* ZnSnP₄O₁₂ [#15]: r²SCAN electron mass (at 2° from the normal to the bc plane) 1.2 m_e, electron mass (at 2° from c) 2.3 m_e, electron mass (along b) 2.6 m_e
* Hf2Zr6ON [Fm-3m]: r²SCAN density of states within about 0.4 eV of the Fermi level 0.763 states/eV per atom, shear modulus (Hill average) 75.61 GPa, Young's modulus (Hill average) 191.7 GPa, energy of mixing from HfZr3O and HfZr3N in the Pm-3m structure -10.97 meV/atom, Poisson's ratio (Hill average) 0.268, longitudinal speed of sound in a polycrystal 5.365 km/s
* Na2TiWN4 [I-4]: WC (remark: doubtful) mean electron effective mass 0.87 m_e
* Eu₇Cl₂F₁₂ [#174], Cl 2p3/2 core level: HSE binding energy from the valence band top 199.73 eV
* Ca₂AcSnN [#123]: r2SCAN+rVV10 states at the Fermi level per eV per atom of its element (Ca 3d) 0.012, states at the Fermi level per eV per atom of its element (Ac 6d) 0.034, states at the Fermi level per eV per atom of its element (Ac 5f) 0.011, states at the Fermi level per eV per atom of its element (Sn 5s) 0.001, states at the Fermi level per eV per atom of its element (Sn 5p) 0.054, states at the Fermi level per eV per atom of its element (N 2p) 0.002
* V₂Cu [#71], spin-unpolarized: r²SCAN volume 12.9 Å³/atom
* (010)-oriented BaNbF₇ surface [#11], F termination above F and BaNbF₃, from the bulk band edges: r²SCAN surface electron affinity 4.07 eV
* (331)-oriented Ti₂WAl surface [#225]: r²SCAN surface energy 2.53 J/m2
* Bi₂Cd₂O₇ [#227]: HSE formation energy -0.83 eV/atom
* TiCuGeAs [#129]: r²SCAN bulk modulus 123 GPa
* C12H13FO4 [P21]: r2SCAN+rVV10 shifted to the HSE06 gap refractive index at 589 nm (at 45° from a) 1.56, refractive index at 589 nm (along b) 1.73, refractive index at 589 nm (at 33° from c) 1.82
* (114)-oriented alpha-HgI₂ surface, I termination above Hg, from the bulk band edges: r2SCAN+rVV10 surface electron affinity 5.04 eV